First-principles data

Compound & Symmetry & Method & Remark & Result \\
\hline
TeAsI & P3m1 & SCAN+rVV10 & - & unit cell volume (3 atoms) 95.52 Å³; volume per atom 31.84 Å³ \\
MoTi$_{3}$Y$_{2}$O$_{12}$ & #14 & DFT (r2SCAN) & - & cell volume 823.0 Å³; number of formula units Z 4; volume per atom 11.43 Å³ \\
half-Heusler MnNiSb & - & DFT (PBE) & - & volume of the conventional unit cell 205.5 Å³; number of atoms in the cell 12 \\
WTiC & #156 & MACE-MPA-0 (machine-learned potential) & - & unit cell volume 37.16 Å³; number of formula units Z 1 \\
CuBr & #194 & PET-MAD-S 1.6+D3(BJ) (machine-learned potential) & - & volume of the conventional unit cell 85.14 Å³; number of formula units Z 2 \\
Fe2Co3Pd & P4mm & GAM & - & volume of the conventional unit cell (Z = 1) 75.06 Å³; volume per atom 12.51 Å³ \\
NaRh5In4 & C2/m & DFT (PBEsol) & - & unit cell volume 321.8 Å³; number of formula units Z 2; volume per atom 16.09 Å³ \\
AgLaSi$_{2}$ & #63 & DFT (r2SCAN) & - & conventional cell volume 328.2 Å³; number of atoms in the cell 16 \\
Mn$_{2}$NiTl$_{2}$O$_{6}$ & #148 & r2SCAN+U & - & cell volume (hexagonal axes) 534.9 Å³; number of formula units Z 3 \\
monoclinic CuGdHg$_6$S$_8$Se$_8$Zn$_8$ & #8 & r2SCAN+rVV10 & - & unit-cell volume (Z = 2) 1514 Å³ \\
InAu$_{3}$ & #139 & DFT (r2SCAN) & - & unit cell volume 147.0 Å³; number of formula units Z 2 \\
Cu$_{2}$Rh$_{2}$Ir$_{3}$ & #44 & DFT (PBEsol) & - & volume of the unit cell (Z = 2) 185.1 Å³; volume per atom 13.22 Å³ \\
K2Hg(CN)4 & Fd-3m & revPBE+D3 & - & cell volume (88 atoms) 2191 Å³ \\
SrHf2CoP4 & Cmmm & DFT (r2SCAN) & - & unit cell volume 291.7 Å³; number of formula units Z 2 \\
monoclinic WO$_{3}$ & #14 & r2SCAN+D3 & D3 may have made this false & volume of the conventional unit cell 418.6 Å³; number of atoms in the cell 32 \\
CrSF & Pmmn & r2SCAN+rVV10 & - & unit cell volume (Z = 2) 91.92 Å³; volume per atom 15.32 Å³ \\
SnZrSr$_{2}$O$_{6}$ & #87 & MACE-MPA-0 (machine-learned potential) & - & conventional cell volume (20 atoms) 280.7 Å³ \\
TiMg$_{4}$N$_{4}$ & #2 & r2SCAN+rVV10 & - & cell volume (Z = 2) 212.4 Å³ \\
MgHg$_{4}$Se$_{4}$Te & #44 & MACE-MPA-0 (machine-learned potential) & - & conventional cell volume (20 atoms) 633.3 Å³ \\
Re$_{3}$Nb & #131 & PET-MAD-S 1.6 (machine-learned potential) & - & unit-cell volume 124.7 Å³; number of formula units Z 2; volume per atom 15.59 Å³ \\
Ti6VCrMn8 & I4/mmm & DFT (PBEsol) & - & cell volume 392.2 Å³; number of atoms in the cell 32 \\
Rb2ClBr & P4/mmm & PET-OMAD-S (machine-learned potential) & - & cell volume V (4 atoms) 126.3 Å³ \\
Ti8FeAg3 & P4/mmm & DFT (r2SCAN) & - & unit cell volume 196.0 Å³; number of formula units Z 1 \\
NaSnP & P63mc & DFT (r2SCAN) & - & volume of the conventional unit cell 153.0 Å³; number of atoms in the cell 6; volume per atom 25.50 Å³ \\